- HfZr<sub>4</sub>Zn<sub>3</sub> (P4/mmm): r2SCAN C<sub>abs</sub>/V of a small sphere in water (400–700 nm) 13 μm²/μm³, C<sub>abs</sub>/V of a small sphere in water (700–1350 nm) 5.2 μm²/μm³
- Ca3AuSn3Ge2 (P-62m): r2SCAN Au 5d electron count per atom (filled states) 9.7, centre of gravity of the occupied Au 5d states with respect to the Fermi energy -5.29 eV, Sn 5s electron count per atom (filled states) 1.6, centre of gravity of the occupied Sn 5s states with respect to the Fermi energy -7.35 eV, Sn 5p electron count per atom (filled states) 3.0, centre of gravity of the occupied Sn 5p states with respect to the Fermi energy -3.28 eV